DFT results

tetragonal Rb2K4Co2O5 (space group P42/mnm, No. 136) by r2SCAN+U -> energy above hull 0.0 meV/atom, density 3.32 g/cm³
monoclinic PoAt2Br6 (space group C2/c, No. 15) by r2SCAN+rVV10 -> energy above hull 39 meV/atom, density 5.21 g/cm³, formation energy with spin-orbit coupling -0.297 eV/atom
monoclinic C10H16Cl6 (space group C2/c, No. 15) by r2SCAN+rVV10 -> energy above hull 72 meV/atom, cohesive energy 4.09 eV/atom, density 1.64 g/cm³
rhombohedral Tl2HgPuCl6 (space group R3, No. 146) by r2SCAN+rVV10 -> energy above hull 165 meV/atom, cohesive energy 3.21 eV/atom, density 5.09 g/cm³, formation energy with spin-orbit coupling -1.475 eV/atom
monoclinic C10H6ClNO (space group P21/c, No. 14) by r2SCAN+rVV10 -> energy above hull 314 meV/atom, cohesive energy 5.34 eV/atom, density 1.66 g/cm³
C16H8F4I2N2S (space group C2/c) by r2SCAN+rVV10 -> energy above hull 368 meV/atom, cohesive energy 5.04 eV/atom, density 2.32 g/cm³, formation energy with spin-orbit coupling -0.155 eV/atom
tetragonal CaPu2Se4 (space group I-42d, No. 122) by r2SCAN meta-GGA -> energy above hull 13 meV/atom, cohesive energy 4.71 eV/atom, density 8.06 g/cm³, formation energy with spin-orbit coupling -2.015 eV/atom
monoclinic Tl3CeSe3 (space group P21/m, No. 11) by r2SCAN+rVV10 -> energy above hull 13 meV/atom, cohesive energy 3.86 eV/atom, density 7.08 g/cm³, formation energy with spin-orbit coupling -1.013 eV/atom
ZnInVF6 (space group C2) by r2SCAN+U -> energy above hull 49 meV/atom, density 3.92 g/cm³
C22H20N2O8 (space group P-1) by r2SCAN+rVV10 -> energy above hull 243 meV/atom, cohesive energy 5.08 eV/atom, density 1.56 g/cm³
trigonal Sr2Cu3 (space group P-3m1, No. 164) by r2SCAN+rVV10 -> energy above hull 12 meV/atom, cohesive energy 3.29 eV/atom, density 4.59 g/cm³
silinaite (NaLiSi2O5·2H2O) by r2SCAN meta-GGA -> energy above hull 0.0 meV/atom, cohesive energy 4.84 eV/atom, density 2.26 g/cm³ [experimental value: density 2.24 g/cm³ (silinaite)]
monoclinic NpCCl (space group C2/m, No. 12) by r2SCAN+rVV10 -> energy above hull 0.0 meV/atom, cohesive energy 5.99 eV/atom, density 7.66 g/cm³, formation energy with spin-orbit coupling -1.277 eV/atom
orthorhombic neodymium(III) telluride (space group Pnma, No. 62) by r2SCAN+rVV10 (remark: 4f levels left out) -> energy above hull 0.0 meV/atom, density 6.86 g/cm³, formation energy with spin-orbit coupling -1.727 eV/atom [experimental value: density 7 g/cm³ (orthorhombic, 298 K); Nd2Te3 (phase not stated): formation enthalpy -190 kcal/mol (298 K)]
monoclinic Ca2CrVO6 (space group P21/c, No. 14) by r2SCAN+U -> energy above hull 41 meV/atom, density 4.36 g/cm³
monoclinic Li3LuBr6 (space group C2/c, No. 15) by r2SCAN+rVV10 -> energy above hull 3 meV/atom, cohesive energy 3.70 eV/atom, density 4.49 g/cm³